Calculations on La₂MnGe₄ [Amm2, orthorhombic] with r2SCAN meta-GGA yield a nearest-neighbour Mn–Ge distance of 2.45 angstrom, a NN Ge–Ge separation of 2.58 angstrom and a nearest-neighbour La–Ge distance of 3.12 angstrom. With r2SCAN meta-GGA, we obtain for Y₅HfAs₆ [C2/m, monoclinic] a nearest-neighbour Hf–As distance of 2.77 angstrom and a nearest-neighbour Y–As distance of 2.87 angstrom.